Simulation summary

V2CrSi (Ama2) was studied in r²SCAN, where its total magnetic moment equals 0.00 μB per formula unit. Within HSE12s, Fe6Co4NiPd (C2/m) (remark: doubtful: the cell isn't fully relaxed; another spin order may be lower) is found to have a total magnetic moment of 29.27 μB/formula unit.